Computed values

Formula & Symmetry & Functional & Conventional cell volume (Z = 4) [Å³] \\
\hline
MnP-type PtGe & Pnma & PET-OMat-S (machine-learned potential) & 134.7 \\